{"formula": "trigonal iron(III) chloride", "sg": "P312", "xc": "r2SCAN+U+rVV10", "unit cell volume (24 atoms) [Å³]": 555.1}